Simulation summary

C8H12S4 (P-1), at 4.5 GPa | r2SCAN+D3(BJ) (remark: doubtful: the cell isn't fully relaxed) | hole effective mass (harmonic mean over directions) 2.010 m_e